Calculated properties

r²SCAN run on tetragonal PdNi4Ir4 (space group I4/mmm, #139) finished: volume of the conventional unit cell = 231.6 Å³, number of formula units Z = 2, volume per atom = 12.87 Å³